BSE on r2SCAN run on K3Cu3P2 (R-3m) finished: phosphorus K-edge XANES linear dichroic signal = 0.08 Mb, Bethe-Salpeter exciton binding energy E_b of the first P 1s absorption peak = -0.6 eV